r2SCAN meta-GGA predicts that Fe8Co2Ge (space group C2/m) has a density of 8.17 g/cm³, a formation energy with respect to competing phases of 53 meV/atom, an energy of cohesion of 4.67 eV per atom and a N(EF) of 0.49 per eV per atom.
r²SCAN+rVV10 predicts that Tl3TmBi2Te6 (space group C2/m) has an energy separation between the two highest valence bands of 0.76 eV.
r²SCAN+U predicts that Li4CrAsO6 (space group C2) has a ΔE_hull of 59 meV/atom and a density of 4.10 g/cm³.
r2SCAN meta-GGA gives Mg3Al2 (space group P4_132) an Al-3p N(EF) per eV per Al atom of 0.29.
r²SCAN+rVV10 gives PdCu3(100) (Pm-3m)/BaAg5(11-21) (P6/mmm) an ideal work of separation of 2.41 J m⁻², a shortest interatomic distance across the interface of 2.62 Å and a work function of PdCu3 minus that of BaAg5 of 1.63 eV.
r²SCAN with HSE06 band edges predicts that La on Sr's site in Sr2ZnO3 (space group Pnma) (site 4c at 0.09 0.25 0.22, in the growth that favours it most) has an energy of formation for net charge +1 with the electron chemical potential at the VBM of -2.63 eV and an energy of formation for net charge 0 with the electron chemical potential at the VBM of 1.64 eV.
r²SCAN + spin-orbit coupling predicts that holes in RbMo3Se3 (space group P63/m) (remark: The undoped crystal's own electrons and holes change the coefficient by 10 μV/K or more up to 10²⁰ per cm³ at 300 K, up to 10²⁰ at 600 K and up to 10²⁰ at 900 K, and the second set's often at heavier doping and lower temperature too. Those values, of which some even have their sign reversed, hang on the gap, and on giving electrons and holes the same relaxation time. r2SCAN can close a real gap. HSE06 gives these bands no gap) has a Seebeck coefficient (1e+18 cm⁻³ doping, 300 K) of -1 uV/K and a Seebeck coefficient (1e+19 cm⁻³ doping, 300 K) of 4 uV/K.
r2SCAN meta-GGA predicts that CeIrSi2 (space group Cmcm) has an unscreened free-electron (Drude) plasma energy of 2.73 eV, a minimum Drude plasma frequency over polarization directions of 1.62 eV, a lowest volume plasmon energy Ep of 16.94 eV, a −ε′/ε″ (633 nm) of 0.23, a solar energy absorption of an opaque layer of 42 % and a daylight transmittance of a 10 nm film of 31 %.
r2SCAN meta-GGA predicts that La2SnO5(1 0 1) surface (space group Pnma) (SnO2-terminated, with LaO2 beneath) has a surface energy γ of 0.93 J m⁻².
r2SCAN meta-GGA predicts that ordered Sr0.5Ca0.5O (space group P4/mmm) has a me* (∥ ab) of 0.55 m_e and an effective electron mass in the c direction of 0.57 m_e.
r²SCAN, against HSE06's band edges gives Cu on Pb's site in PbZrO3 (space group Pbam) a depth of the donor charge transition level from the CBM of 2.92 eV, an acceptor transition level relative to the valence band maximum of 2.03 eV and a deepest defect level measured from the nearest band edge of 1.83 eV.
r2SCAN meta-GGA gives SrAcCrO4 (space group I4mm) an antiferromagnetic transition temperature of 146 K, a molecular-field ordering temperature of 352 K, a paramagnetic Curie–Weiss temperature of -361 K, a magnon band width of 62 meV and a maximum spin-wave velocity of 26 km/s.